Formula, Space group, System, Theory, Remark, Surface energy per unit area [J/m²]
huntite-type ErAl3(BO3)4(10-11), -, -, r2SCAN meta-GGA, -, 1.05
Sc4InGe3O4, P-4m2, (102) surface, r2SCAN meta-GGA, -, 0.88
BeSi7B55As7(100), P1, -, r2SCAN+rVV10, -, 2.76
MoB2O6(001), C2, -, r2SCAN meta-GGA, -, 0.09
BaPdAg2Ga4(10-10), R-3m, d_slab = 6.3 Å, r2SCAN meta-GGA, -, 0.81
Y4As2TeSe, P2/m, "(001) surface, ending in half a plane of TeSe over 2 Y", r2SCAN+rVV10, -, 1.19
Sc2Ta2C3N, I4/mmm, (001) surface, r2SCAN meta-GGA, -, 1.55
Sc6GeS5, C2/m, "(10-1) surface, ending in Sc6GeS5 over Sc6GeS5", r2SCAN meta-GGA, -, 0.67
monoclinic N2O4(20-1), -, -, r2SCAN+rVV10, -, 0.15
Ca2Zn7Ga, P-4m2, (111) surface, r2SCAN meta-GGA, -, 0.99
Mg4ZnSn3, P4/mmm, "(110) surface, 9.1 Å film", HSE06 hybrid DFT, doubtful: it includes the strain energy of another functional's geometry, 0.55
Ti3Re2AlB4(10-18), P6_3/mmc, -, r2SCAN meta-GGA, -, 2.65
Th3In2C(100), Cmmm, -, r2SCAN meta-GGA, -, 0.99
Pd6Ag3Ge(113), P2_1/m, -, r2SCAN meta-GGA, -, 1.25
Ba4SbI5(100), C2/m, d_slab = 10.1 Å, DFT-LDA, doubtful: it includes the strain energy of another functional's geometry, 0.15
Ni2Rh7, P-31m, (10-11) surface, r2SCAN meta-GGA, -, 2.51
PuOCl, P4/nmm, "(100) surface, 7.9 Å film", HSE06 hybrid DFT, doubtful: it includes the strain energy of another functional's geometry, 0.51
SrSc2O2(107), I4/mmm, -, r2SCAN+rVV10, -, 0.89
Ti3VMo(010), P2_1/m, -, r2SCAN meta-GGA, -, 2.18
HfZr2Ni2(211), P4/mbm, ISPIN = 1, r2SCAN meta-GGA, -, 1.89
PuRh3(111), Pm-3m, d_slab = 11.4 Å, DFT (PBEsol), -, 2.10
double perovskite La2CoMnO6(010), P2_1/c, d_slab = 8.1 Å, PET-OMat-S (machine-learned potential), -, 0.96
rock-salt LaO, Fm-3m, (311) surface, r2SCAN meta-GGA, -, 1.04
NF3, Fd-3, (110) surface, r2SCAN+rVV10, -, 0.02